Computed values

| Compound | Theory | Result |
|---|---|---|
| R-3c Zr3O(10-11) on Cmce LaOS(110) | r2SCAN+rVV10 | shortest distance across the interface 2.04 Å; interfacial dipole shift 1.23 eV |
| tetragonal Sn(101)/orthorhombic TaVO5(010) interface | r2SCAN+rVV10 | shortest distance across the interface 2.13 Å; interfacial dipole shift -2.03 eV |
| hexagonal NiAs(10-10)/cubic CaS(100) interface | r2SCAN+rVV10 | shortest distance across the interface 2.57 Å; interfacial dipole shift 1.02 eV |
| I41md NbP(001) on P-3m1 Nd2O2Se(0001) | r2SCAN+rVV10 | shortest distance across the interface 2.07 Å |
| hexagonal Tm(10-10)/columbite-type CaNb2O6(100) interface | r2SCAN+rVV10 | shortest distance across the interface 2.16 Å |
| P-6m2 TaN(11-20) on C2/c Nb2O5(100) | r2SCAN+rVV10 | shortest distance across the interface 2.04 Å; interfacial dipole shift -0.28 eV |
| rhombohedral Ti5Al2C3(0001)/cubic SnTe(111) interface | r2SCAN+rVV10 | shortest distance across the interface 2.69 Å; interfacial dipole shift 1.11 eV |
| cubic GaAs(100)/cubic C(100) interface | r2SCAN+rVV10 | shortest distance across the interface 1.99 Å |
| hexagonal Zr5Ge3(10-10)/half-Heusler YPtSb(110) interface | r2SCAN+rVV10 | shortest distance across the interface 2.71 Å; interfacial dipole shift -0.199 eV |
| trigonal SiO2(10-10)/orthorhombic AlGaN2(100) [wurtzite (11-20)] interface | r2SCAN+rVV10 | shortest distance across the interface 1.74 Å |
| P42/mnm CrO2(100) on P-3m1 Hf2N2S(01-11) | r2SCAN+rVV10 | shortest distance across the interface 1.68 Å; interfacial dipole shift 0.996 eV |
| I41md TaP(001) on P21 HfZrO4(001) [ferroelectric hafnia (100)] | r2SCAN+rVV10 | shortest distance across the interface 1.98 Å |